crystal, space group, system, theory, remark, result
tetragonal Li₃ZnSc₈Ni₄, I4/mmm, -, PBEsol+DMFT, -, largest local d moment surviving at long times in the paramagnet 0.057 μB; maximum short-time (τ = 0) d-shell moment 1.026 μB; m*/m_band 1.067
tetragonal TiAgAl₂, P4mm, -, PBEsol+DMFT, -, largest local d moment surviving at long times in the paramagnet 0.200 μB; maximum short-time (τ = 0) d-shell moment 1.681 μB; m*/m_band 1.171
Sr2TiMoO6, Fm-3m, -, PBEsol+DMFT, -, largest local d moment surviving at long times in the paramagnet 1.256 μB; maximum short-time (τ = 0) d-shell moment 1.953 μB; m*/m_band 2.382
O1-NiO2, P-3m1, -, PBEsol+DMFT, -, largest local d moment surviving at long times in the paramagnet 0.024 μB; maximum short-time (τ = 0) d-shell moment 1.212 μB
trigonal Ru₃Co₄Sn₂, P3̄m1, -, PBEsol+DMFT, not the ground state, largest local d moment surviving at long times in the paramagnet 0.758 μB; maximum short-time (τ = 0) d-shell moment 1.613 μB; m*/m_band 1.806
hematophanite (Pb₄Fe₃O₈Cl), -, under 3 GPa pressure, PBEsol+DMFT, -, largest local d moment surviving at long times in the paramagnet 4.671 μB; maximum short-time (τ = 0) d-shell moment 4.701 μB
orthorhombic SrCuO₂, Cmmm, -, PBEsol+DMFT, -, largest local d moment surviving at long times in the paramagnet 0.787 μB; maximum short-time (τ = 0) d-shell moment 0.918 μB
tetragonal Fe₆ScAlN, P4mm, 1/1 superlattice, PBEsol+DMFT, -, largest local d moment surviving at long times in the paramagnet 1.663 μB; maximum short-time (τ = 0) d-shell moment 2.253 μB; m*/m_band 3.218
tetragonal Co₂Pd₅Pt, I4/mmm, -, PBEsol+DMFT, -, largest local d moment surviving at long times in the paramagnet 1.884 μB; maximum short-time (τ = 0) d-shell moment 1.995 μB
tetragonal VTl₂F₄, I4/mmm, -2% (110) biaxial strain, PBEsol+DMFT, -, largest local d moment surviving at long times in the paramagnet 2.956 μB; maximum short-time (τ = 0) d-shell moment 2.998 μB
ZrMnO4, P21/c, -, PBEsol+DMFT, -, largest local d moment surviving at long times in the paramagnet 2.971 μB; maximum short-time (τ = 0) d-shell moment 3.170 μB
rhombohedral TiNiSi₄, R3̄m, -, PBEsol+DMFT, -, largest local d moment surviving at long times in the paramagnet 0.137 μB; maximum short-time (τ = 0) d-shell moment 1.649 μB; m*/m_band 1.127
rhombohedral CrHgO₂, R3̄m, -, PBEsol+DMFT, -, largest local d moment surviving at long times in the paramagnet 2.688 μB; maximum short-time (τ = 0) d-shell moment 2.910 μB
Li6CuB4O10, P1, "neutral O vacancy (site 8 of 10), 42-atom cell", PBEsol+DMFT, -, largest local d moment surviving at long times in the paramagnet 0.841 μB; maximum short-time (τ = 0) d-shell moment 0.934 μB
cubic LaYRhCu, F4̄3m, -, PBEsol+DMFT, -, largest local d moment surviving at long times in the paramagnet 0.037 μB; maximum short-time (τ = 0) d-shell moment 1.197 μB; m*/m_band 1.027
tetragonal NaTl₂MnCl₆, I4/m, "cadmium substitutional on sodium, 1/5 substitution", PBEsol+DMFT, -, largest local d moment surviving at long times in the paramagnet 4.268 μB; maximum short-time (τ = 0) d-shell moment 4.339 μB
tetragonal FePt₃, I4/mmm, -1.5% (001) biaxial strain, PBEsol+DMFT, -, largest local d moment surviving at long times in the paramagnet 2.700 μB; maximum short-time (τ = 0) d-shell moment 2.894 μB
trigonal Co₂PtNiCu₄(112̄0), P3m1, 3.8 Å slab, PBEsol+DMFT, -, largest local d moment surviving at long times in the paramagnet 1.791 μB; maximum short-time (τ = 0) d-shell moment 1.917 μB
Mn2FeCo, R3m, -, PBEsol+DMFT, -, largest local d moment surviving at long times in the paramagnet 0.710 μB; maximum short-time (τ = 0) d-shell moment 2.148 μB; m*/m_band 1.805
YCuO3, R-3c, -0.8% biaxial strain in the (0001) plane, PBEsol+DMFT, -, largest local d moment surviving at long times in the paramagnet 0.125 μB; maximum short-time (τ = 0) d-shell moment 0.952 μB; m*/m_band 1.343
hexagonal CoNi₃, P6̄m2, "(0001) in-plane biaxial strain of +1.5%, no out-of-plane cell relaxation", PBEsol+DMFT, -, largest local d moment surviving at long times in the paramagnet 1.086 μB; maximum short-time (τ = 0) d-shell moment 1.714 μB; m*/m_band 2.470